r2SCAN meta-GGA gives Sr2Mg2Ga (C2/c) an E_hull of 64 meV/atom, a cohesive energy (E_coh) of 2.18 eV/atom, a total density of states (TDOS) at EF of 0.57 per eV per atom, an unrenormalized Sommerfeld coefficient γ0 of 6.70 mJ/(mol K²) and a crystallographic density Dx of 3.15 g/cm3.